Simulation summary

## Sr2Cu4SnGe3 in P-4m2
r2SCAN meta-GGA results
absorptive part of the interband relative permittivity at 0.5 eV: 51
absorptive part of the interband relative permittivity at 0.75 eV: 28
absorptive part of the interband relative permittivity at 1 eV: 19
absorptive part of the interband relative permittivity at 1.25 eV: 21
absorptive part of the interband relative permittivity at 1.5 eV: 14
absorptive part of the interband relative permittivity at 2 eV: 7.2

## RaBr2F8 in I-4
r2SCAN meta-GGA results
⟨V_Bader⟩(Ra): 27.4 Å³
⟨V_Bader⟩(Br): 19.0 Å³
⟨V_Bader⟩(F): 15.6 Å³

## Cu(100) [Fm-3m] deposited on GaAs(100) [F-43m]
r2SCAN+rVV10 results
closest atomic contact across the interface: 2.38 Å
dipole-induced potential shift at the interface: -1.11 eV

## Fm-3m Rb2PtCl6(111) on P3121 Te(10-10)
r2SCAN+rVV10 with HSE06 band edges results
valence band discontinuity ΔEv (positive if higher in Rb2PtCl6): -2.62 eV
conduction band discontinuity ΔEc (positive if higher in Rb2PtCl6): -0.0151 eV